DFT results

formula  symmetry  method  remark  result
HgP4  P21/c  r2SCAN+rVV10  -  volume of the conventional unit cell (10 atoms) 212.4 Å³; volume per atom 21.24 Å³
Al4BAs4Sb  R3m  PET-MAD-S 1.6 (machine-learned potential)  -  volume of the conventional unit cell (hexagonal axes, 30 atoms) 669.1 Å³; volume per atom 22.30 Å³
Ba4MgIn  P4/mmm  PET-MAD-S 1.6 (machine-learned potential)  -  volume of the conventional unit cell (6 atoms) 290.2 Å³; volume per atom 48.37 Å³
Sc2C3N6  R32  PET-OMAD-S (machine-learned potential)  -  volume of the conventional unit cell (hexagonal axes, Z = 3) 444.4 Å³; volume per atom 13.47 Å³
Zr2PdCu3Al2  P3m1  r2SCAN+rVV10  -  volume of the conventional unit cell (8 atoms) 125.1 Å³
CrSi  F-43m  MACE-MPA-0 (machine-learned potential)  -  volume of the conventional unit cell 162.6 Å³; number of formula units Z 4
TaNbP4  P1  r2SCAN meta-GGA  -  volume of the conventional unit cell 96.09 Å³; number of atoms in the cell 6
CoO2  I-42d  r2SCAN+U  -  volume of the conventional unit cell 228.6 Å³; number of atoms in the cell 12
SrCl2  P42/mnm  r2SCAN meta-GGA  doubtful: two programs disagree under PBEsol  volume of the conventional unit cell 201.6 Å³; number of atoms in the cell 6
Ca2SnSb  Amm2  DFT-LDA  -  volume of the conventional unit cell 223.5 Å³; number of atoms in the cell 8
Mn3Ge  I4/mmm  DFT (PBEsol)  -  volume of the conventional unit cell 94.14 Å³; number of formula units Z 2
Sc2Si  P63/mmc  vdW-DF-cx  -  volume of the conventional unit cell (6 atoms) 112.4 Å³